DFT results

crystal, space group, case, functional, remark, result
Bi6WO12, R-3, "Cl_O, site (0.04, 0.17, 0.88), multiplicity 18, Wyckoff letter f", r2SCAN+rVV10 with HSE06 band edges, further charges may be stable, unpaired-spin count for q = +1 0.00; unpaired-spin count for q = 0 1
(110)-oriented Co2Ni2GeSi3 surface, Fmm2, 8.8-Å-thick slab, HISS, doubtful, work function Φ 4.77 eV
ordered In1.75Ga0.25O3, C2/c, -, HSE06, -, average volume per atom 12.6 Å³/atom
C32H30Cu2N6O6, P-1, -, r2SCAN+rVV10, -, distance to the convex hull 196 meV/atom; cohesive energy of the solid 5.06 eV/atom; calculated density 1.66 g/cm³